Computed values

When TaVGe (P3m1) is calculated with DFT (LDA), the volume of the unit cell is 47.09 Å³ and the number of atoms in the cell is 3.
When H6Na2O6Pt (P-3, trigonal) is calculated with r2SCAN+D3(BJ), the volume of the unit cell (15 atoms) is 130.5 Å³.
When Li3Au intermetallic (Fm-3m, cubic) is calculated with SCAN, the volume of the unit cell is 237.2 Å³ and the number of formula units Z is 4.
We ran r2SCAN+rVV10 on LiCaAlF6 (P-31c) and found that its volume of the unit cell (Z = 2) is 205.2 Å³.